Within r2SCAN meta-GGA, Ag2CdSiTeS3 (Cm) is found to have an average electronic dielectric constant of 6.70, a mean static relative permittivity εs of 10.0, a mean polar phonon frequency of 27 meV and an average phonon energy ⟨ħω⟩ of 22 meV.

CuIn5S8 (F-43m) was studied in r2SCAN meta-GGA, where its average electronic dielectric constant equals 7.49.